Formula & Space group & System & Functional & Remark & Result \\
\hline
AlSbTeZn & R3m, No. 160 & conduction electrons & r²SCAN + SOC & - & (S²σ/τ)_max at T = 300 K subject to abs(S) ≥ 100 μV/K 20 ×10¹⁰ W/(m K² s) \\
Pm$\bar{3}$m NdZn (110) on Fm$\bar{3}$m PbSe (110) & - & - & r²SCAN+rVV10 & - & minimum distance across the interface d$_{min}$ 2.45 Å \\
Li2RaZn2Ge2 & R-3m & - & r²SCAN & - & E$_{form}$ -0.44 eV per atom \\
gallium(II) oxide (GaO) & Immm, No. 71 & - & HSE06 & - & V/N 13.5 Å³/atom \\
Ca3(PO4)2 & R-3m & Y on Ca's site, site 3a at 0 0 0, in the growth that favours it most & r²SCAN with HSE06 band edges & further charges may be stable & E$_{form}$ (E$_{F}$ at midgap) 0.06 eV \\
Nd$_{2}$Sb & I4/mmm, No. 139 & - & r²SCAN+rVV10 & - & mass per unit volume 7.45 g/cm^3; formation energy ΔE$_{cp}$ relative to the most competing phases -7 meV per atom; Fermi-level density of states 0.84 per eV per atom \\
BP$_{2}$V$_{6}$ & P$\bar{6}$2m, No. 189 & - & r²SCAN & - & V–B nearest-neighbor distance 2.19 Å; V–P nearest-neighbor distance 2.42 Å \\
FeNiRh$_{2}$ & I4/mmm, No. 139 & - & r²SCAN & - & density of states at the Fermi level 0.62 per eV per atom \\